First-principles data

When ZnB2S4O16 (P21/c) is calculated with r²SCAN, the average Bader volume of Zn is 8.6 Å³, the average Bader volume of B is 1.1 Å³, the average Bader volume of S is 3.5 Å³ and the average Bader volume of O is 15.1 Å³. When Cs4MnSb2Br12 (R-3m) is calculated with r2SCAN+U+rVV10, the spacing between the uppermost valence band and the next one of like spin is 0.15 eV. When half-Heusler ErNiBi (F-43m) is calculated with r²SCAN, the average volume per atom is 21.9 A^3/atom. We ran PBEsol+DMFT on the (110) surface plane of CrRh2Te4 (C2/m) (d_slab = 7.5 Å) and found that its calculated band gap is 0.00 eV. When Cs3(P2O2F10)(PF6) (P-1) is calculated with BSE on r2SCAN, the linear dichroism in O K-edge XAS is 16.80 Mb and the BSE core-exciton binding energy of the first O K-edge peak is 7.2 eV. We ran HSE on Mg2PbGeAs4 (I-4) and found that its density ρ is 4.852 g/cm³, its ⟨dNN⟩ is 2.519 Å, its lattice constant a is 6.051 Å, its length of lattice vector c is 11.74 Å and its average distance from the Pb site to its 4 nearest neighbors is 2.699 Å. When Sc2OBr3 (C2/m) is calculated with r2SCAN+rVV10, the interstitial electron count per f.u. is 0.05. When Ba2CrNbS6 (C2/m) is calculated with r2SCAN and HSE06, the highest LO frequency of the IR-active modes is 405 cm⁻¹. We ran phonons at Γ and the response to a field (r2SCAN) on ZnInSbTe (Pca21) (temperature: 600, bands: hse06, carriers: holes, doping: 19) and found that its static relative permittivity supplied to AMSET is 12.9 and its effective energy of the polar optical phonons is 22 meV. When electron transport in rutile germanium(IV) oxide is calculated with HSE06+SOC, the max. power factor/τ (T = 300 K) is 2.2 ×10¹⁰ W/(m K² s), the max. power factor/τ (T = 600 K) is 6.1 ×10¹⁰ W/(m K² s) and the max. power factor/τ (T = 900 K) is 11 ×10¹⁰ W/(m K² s). When half-Heusler TiPtGe (F-43m) (biaxially strained by -1.5% in the (110) plane) is calculated with mBEEF, the ΔE vs. the undeformed cell is 5.384 meV atom⁻¹ and the ⟨σ∥⟩ (tension positive) is -3.777 GPa. When LaAl(BO3)2 (R-3) is calculated with r²SCAN, the valence-band hole effective mass within the ab plane is 3.0 m0 and the mh* along c is 8.8 m0. When Au3Sn5P6 (I-43m) is calculated with r2SCAN+rVV10, the calculated band gap is 0.69 eV. When hole-type charge carriers in AgCuCdSiS4 (I-4) is calculated with HSE06+SOC, the max. power factor/τ (T = 300 K) is 21 ×10¹⁰ W/(m K² s), the max. power factor/τ (T = 600 K) is 53 ×10¹⁰ W/(m K² s) and the max. power factor/τ (T = 900 K) is 69 ×10¹⁰ W/(m K² s). When Li2HgCl4 (P-42m) is calculated with r2SCAN+rVV10, the energy separation between the two highest valence bands is 0.00 eV. We ran r2SCAN+rVV10 on trifluoroarsine (AsF3) (Pna21) and found that its average volume per atom is 15.0 A^3/atom. We ran HSE on scheelite zirconium orthogermanate (biaxially strained by +1.6% in the (100) plane) and found that its calculated smallest valence-to-conduction band gap at the same k-point is 5.921 eV, its ΔE vs. the undeformed cell is 6.160 meV atom⁻¹ and its ⟨σ∥⟩ (tension positive) is 5.767 GPa. We ran r²SCAN on HfMn2 (R-3m) and found that its product of resistivity and electron mean free path along the least favourable axis is 17.1 ×10⁻¹⁶ Ω m² and its transport spin polarisation is 50 %. We ran r2SCAN+U on Tl5Ce2F12 (C2/m) and found that its calculated band gap in the semiconducting spin channel is 3.39 eV. When NaCuP2O7 (Cc) is calculated with r²SCAN, the calculated smallest direct gap is 1.14 eV. When a sheet of SnAt2 (two layers, parallel, At over At) is calculated with sX-LDA, the calculated smallest valence-to-conduction band gap at the same k-point is 2.164 eV. We ran r²SCAN on Pt2PdGa (Fmmm) and found that its incompressibility is 209 GPa. When InAt3 (C2/m) is calculated with HSE06+D3(BJ), the calculated widest DOS gap near the Fermi level EF is 1.534 eV and the calculated energy gap between occupied and unoccupied states is 1.534 eV. When chromium diphosphide (CrP2) (P-6m2) is calculated with GGA-PBEsol, the incompressibility is 149 GPa. When LaRu2/3C-SiC(110) is calculated with r²SCAN, the interfacial energy is 0.85 J m-2. When Sc3RuRh2Ga3 (P-62m) is calculated with GGA-PBEsol (remark: without LO-TO splitting), the highest-frequency Γ mode without LO–TO splitting is 260 cm⁻¹. We ran PET-OMat-S (machine-learned potential) on InAlGa2P2Bi2 (Amm2) and found that its shear modulus (VRH average) is 24.35 GPa, its Young's modulus E in the Hill approximation is 62.39 GPa, its maximum zone-centre vibrational frequency of the computational cell is 337.7 cm⁻¹, its energy of mixing ΔE_mix (reference states: InGa3P2Bi2 and InAl3P2Bi2, both in space group Amm2) is 2.145 meV atom⁻¹, its ν_VRH is 0.281 and its polycrystalline longitudinal sound velocity is 3.775 km/s. When PtSn3O8 (P2/m) is calculated with HSE, the calculated band gap is 2.49 eV. When CrIr (Cmmm) is calculated with r2SCAN+rVV10, the average volume per atom is 12.7 A^3/atom. We ran r²SCAN on Pd2Sn4Sb (R-3m) (remark: metallic, and in good metals electrons carry most of the heat) and found that its ratio of bulk modulus to shear modulus is 4.52, its longitudinal sound velocity is 3.56 km/s, its shear sound velocity is 1.47 km/s, its average sound speed v_avg is 1.66 km/s, its ΘD is 171 K and its minimum lattice thermal conductivity κ_min is 0.43 W/(m·K). We ran r²SCAN on hafnium(IV) selenite (Hf(SeO3)2) (P21/c) (absolute temperature 300 K) and found that its lattice thermal conductivity is 1.2 W/(m·K), its lattice thermal conductivity κl in the absence of isotopic disorder is 1.2 W/(m·K), its phonon thermal conductivity for a grain size of 100 nm is 1.1 W/(m·K), its thermal diffusivity α (lattice only) is 0.59 mm²/s, its CV per unit volume is 2.00 MJ/(m³ K) and its heat-capacity-weighted anharmonic phonon linewidth as a percentage of frequency is 4.5. We ran r2SCAN+rVV10 on C6H4CuN2O10 (C2/c) and found that its Js is 0.053 T.